Computed values

- sodium manganese oxide (NaMnO2) (Pmmn, No. 59): Boltzmann equation in r2SCAN+U (remark: without scattering by spins) κL,max/κL,min at 300 K from the r²SCAN+U phonon BTE 3.88, lowest directional κL at 300 K (r²SCAN+U) 6.28 W m-1 K-1, orientation-averaged phonon thermal conductivity at T = 300 K from r²SCAN+U Boltzmann transport calculations 12.37 W m-1 K-1
- lithium tantalum oxide (Li7TaO6) (R3, No. 146), holes: HSE06 + spin-orbit coupling Seebeck coefficient at 900 K and a carrier concentration of 1e+18 cm⁻³ 825 μV K⁻¹, Seebeck coefficient at 900 K and a carrier concentration of 1e+19 cm⁻³ 626 μV K⁻¹, Seebeck coefficient at 900 K and a carrier concentration of 1e+20 cm⁻³ 430 μV K⁻¹, Seebeck coefficient at 900 K and a carrier concentration of 1e+21 cm⁻³ 244 μV K⁻¹